First-principles data

When electrons in MgZn3S4 in Pm is calculated with HSE06 + SOC, the thermopower at 900 K for a doping level of 1e+18 cm⁻³ is -442 μV K⁻¹, the thermopower at 900 K for a doping level of 1e+19 cm⁻³ is -249 μV K⁻¹ and the thermopower at 900 K for a doping level of 1e+20 cm⁻³ is -93 μV K⁻¹.
We ran r2SCAN on LiFeCl4 in I-4, no. 82 and found that its formation enthalpy is -1.43 eV per atom.